Compound & Symmetry & Theory & Atomic volume [Å³ per atom] \\
\hline
NiMnSb$_{2}$ & P-3m1 & DFT (r2SCAN) & 19.3 \\